Calculated properties

Within HSE06 with r2SCAN's spin-orbit shift, a bilayer with BN on top of PtSe<sub>2</sub> is found to have a theoretical E<sub>g</sub>(bottom layer) of 1.74 eV and a theoretical E<sub>g</sub>(top layer) of 5.65 eV.
Within HSE06 with r2SCAN's spin-orbit shift, a bilayer with MgI<sub>2</sub> on top of SnS is found to have a theoretical E<sub>g</sub>(bottom layer) of 2.13 eV and a theoretical E<sub>g</sub>(top layer) of 4.25 eV.